First-principles data

## Fe (110) on top of ZnO (11−20)
r2SCAN+rVV10 results
remark: this method failed a lab check: a work of adhesion's change between two substrates
interfacial work of separation: 2.10 J/m^2
Wad (capped at 2γ_metal): 2.10 J/m^2
Young's contact angle: 105 degrees

## cubic Bi12SiO20 (100)/tetragonal Sr4As2O (001)
r2SCAN+rVV10 results
interfacial work of separation: 1.17 J/m^2
closest atomic contact across the interface: 2.40 Å
interface dipole barrier: -0.84 eV

## monoclinic MoTe2 (001)/rhombohedral Bi (01-12)
r2SCAN+rVV10 results
interfacial work of separation: 0.41 J/m^2
closest atomic contact across the interface: 3.51 Å
contact potential difference Φ(MoTe2) − Φ(Bi): 0.54 eV

## cubic Au (110)/trigonal La2O3 (01-11), coincidence cell 4
r2SCAN+rVV10 results
remark: this method failed a lab check: work of separation
interfacial work of separation: 0.944 J/m^2

## CoAl (110) on top of baddeleyite-structured HfO2 (001)
r2SCAN+rVV10 results
remark: this method failed a lab check: a work of adhesion's change between two substrates
interfacial work of separation: 1.60 J/m^2
Wad (capped at 2γ_metal): 1.60 J/m^2
Young's contact angle: 114 degrees

## trigonal Hf2N2S (01-11)/monoclinic Te2O5 (001)
r2SCAN+rVV10 results
interfacial work of separation: 0.803 J/m^2
closest atomic contact across the interface: 2.08 Å
interface dipole barrier: 0.354 eV

## rhombohedral RbYS2 (10-14)/cubic CdS (110)
r2SCAN+rVV10 results
interfacial work of separation: 0.681 J/m^2
closest atomic contact across the interface: 2.59 Å
interface dipole barrier: -1.75 eV

## orthorhombic TaIrTe4 (001)/cubic ZrC (100)
r2SCAN+rVV10 results
interfacial work of separation: 0.64 J/m^2
closest atomic contact across the interface: 2.99 Å
contact potential difference Φ(TaIrTe4) − Φ(ZrC): 0.33 eV

## Au (001) on top of SrO-ended SrTiO3 (001)
r2SCAN+rVV10 results
remark: this method failed a lab check: a work of adhesion's change between two substrates
interfacial work of separation: 0.810 J/m^2
Wad (capped at 2γ_metal): 0.811 J/m^2
Young's contact angle: 115 degrees

## cubic InSb (110)/monoclinic TiS3 (10-1)
r2SCAN+rVV10 results
interfacial work of separation: 0.386 J/m^2
closest atomic contact across the interface: 2.65 Å
interface dipole barrier: -0.471 eV

## P63/mmc InGaO3(10-12) on Fm-3m SnTe(110)
r2SCAN+rVV10 results
interfacial work of separation: 0.97 J/m^2
closest atomic contact across the interface: 2.09 Å
interface dipole barrier: 0.95 eV

## Ru (0001) on top of TiN (110)
r2SCAN+rVV10 results
interfacial work of separation: 4.17 J/m^2
Wad (capped at 2γ_metal): 4.17 J/m^2
Young's contact angle: 73 degrees
film–substrate separation: 2.00 Å

## orthorhombic RuSb2 (010)/cubic SrF2 (110)
r2SCAN+rVV10 results
interfacial work of separation: 0.289 J/m^2
closest atomic contact across the interface: 2.87 Å
interface dipole barrier: 0.969 eV

## monoclinic ZrSe3 (001)/orthorhombic Ag2BaSnSe4 (100)
r2SCAN+rVV10 results
interfacial work of separation: 0.20 J/m^2
closest atomic contact across the interface: 3.54 Å
interface dipole barrier: -0.01 eV

## rhombohedral Sb2Te3 (0001)/tetragonal TlInTe2 (100)
r2SCAN+rVV10 results
interfacial work of separation: 0.23 J/m^2
closest atomic contact across the interface: 3.72 Å
interface dipole barrier: 0.02 eV

## orthorhombic CaH2 (001)/monoclinic As2Te3 (001)
r2SCAN+rVV10 results
interfacial work of separation: 0.46 J/m^2
closest atomic contact across the interface: 1.63 Å
interface dipole barrier: -0.84 eV